Computed values

Lu2TiO5 (space group C2/c) | DFT (PBEsol) | unit cell volume 397.3 Å³ | number of formula units Z 4
MoZn3 (space group P4/mmm) | HSE06 hybrid DFT | unit cell volume 58.92 Å³ | number of atoms in the cell 4
Ca6S5Se (space group C2/m) | vdW-DF3-opt2 | volume of the conventional unit cell (24 atoms) 554.3 Å³ | volume per atom 23.09 Å³
NiSO4 (space group Cmcm) | AM05 | cell volume 255.4 Å³ | number of atoms in the cell 24 | volume per atom 10.64 Å³
YScAuGa (space group P4_2/mmc) | PET-OMAD-S (machine-learned potential) | cell volume V 163.8 Å³ | number of atoms in the cell 8
Zr5HTe4 (space group I4/m) | optB86b-vdW | volume of the conventional unit cell 446.8 Å³ | number of atoms in the cell 20
LuGaO (space group P2_1/c) | r2SCAN meta-GGA | unit cell volume 1163 Å³ | number of formula units Z 24 | volume per atom 16.15 Å³
BeZnPb2As4 (space group I-42m) | DFT (PBEsol) | unit cell volume 394.6 Å³ | number of atoms in the cell 16